First-principles data

Calculations on Ir$_3$Zn$_2$Ga$_2$ (R$\bar{3}$m) with r2SCAN yield an average Bader volume per Ir atom of 19.0 Å³, an average Bader volume per Zn atom of 12.5 Å³ and an average Bader volume per Ga atom of 11.3 Å³. With r2SCAN, we obtain for Y$_2$(SO$_4$)$_3$ (R$\bar{3}$c) an average Bader volume per Y atom of 12.7 Å³, an average Bader volume per S atom of 3.4 Å³ and an average Bader volume per O atom of 17.7 Å³. Calculations on La$_4$Ir$_2$F (Fd$\bar{3}$m) with r2SCAN yield an average Bader volume per La atom of 29.4 Å³, an average Bader volume per Ir atom of 34.3 Å³ and an average Bader volume per F atom of 16.2 Å³. Calculations on Sc4Co2PtZn (R-3m) with r2SCAN yield an average Bader volume per Sc atom of 10.9 Å³, an average Bader volume per Co atom of 20.8 Å³, an average Bader volume per Pt atom of 28.1 Å³ and an average Bader volume per Zn atom of 21.9 Å³. With r2SCAN, we obtain for Am2O2(CO3) (Cmcm) an average Bader volume per Am atom of 17.7 Å³, an average Bader volume per C atom of 3.5 Å³ and an average Bader volume per O atom of 13.6 Å³. With r2SCAN+rVV10, we obtain for PdVSe$_4$ (Cm) an average Bader volume per Pd atom of 15.3 Å³, an average Bader volume per V atom of 9.6 Å³ and an average Bader volume per Se atom of 25.8 Å³. Calculations on Au$_6$Ge$_2$Sb (C2/m) with r2SCAN yield an average Bader volume per Au atom of 21.2 Å³, an average Bader volume per Ge atom of 15.8 Å³ and an average Bader volume per Sb atom of 20.4 Å³. Calculations on Fe$_5$Si (C2/m) with r2SCAN yield an average Bader volume per Fe atom of 11.2 Å³ and an average Bader volume per Si atom of 13.3 Å³. Calculations on Ca$_2$Cu$_3$Zn$_4$ (Fmmm) with r2SCAN yield an average Bader volume per Ca atom of 13.3 Å³, an average Bader volume per Cu atom of 16.2 Å³ and an average Bader volume per Zn atom of 19.1 Å³. Calculations on Ni2CuZn (P4/mmm) with r2SCAN yield an average Bader volume per Ni atom of 11.5 Å³, an average Bader volume per Cu atom of 11.1 Å³ and an average Bader volume per Zn atom of 10.7 Å³. With r2SCAN, we obtain for ScNi9Sn2 (P4/mmm) an average Bader volume per Sc atom of 9.3 Å³, an average Bader volume per Ni atom of 12.4 Å³ and an average Bader volume per Sn atom of 14.7 Å³. With r2SCAN, we obtain for KSF$_5$ (Cc) an average Bader volume per K atom of 20.0 Å³, an average Bader volume per S atom of 11.1 Å³ and an average Bader volume per F atom of 15.2 Å³. Calculations on ThRu$_2$GeSi (I4mm) with r2SCAN yield an average Bader volume per Th atom of 21.3 Å³, an average Bader volume per Ru atom of 18.6 Å³, an average Bader volume per Ge atom of 16.6 Å³ and an average Bader volume per Si atom of 13.6 Å³. With r2SCAN, we obtain for Sc$_3$Pd$_4$Al (I4/mmm) an average Bader volume per Sc atom of 10.5 Å³, an average Bader volume per Pd atom of 23.4 Å³ and an average Bader volume per Al atom of 10.6 Å³. Calculations on ScGe$_2$TaO$_8$ (I$\bar{4}$m2) with r2SCAN yield an average Bader volume per Sc atom of 8.1 Å³, an average Bader volume per Ge atom of 7.8 Å³, an average Bader volume per Ta atom of 8.7 Å³ and an average Bader volume per O atom of 12.7 Å³. With r2SCAN+rVV10, we obtain for NbW$_2$Se$_2$S$_4$ (R3m) an average Bader volume per Nb atom of 13.1 Å³, an average Bader volume per W atom of 13.2 Å³, an average Bader volume per Se atom of 24.3 Å³ and an average Bader volume per S atom of 21.6 Å³.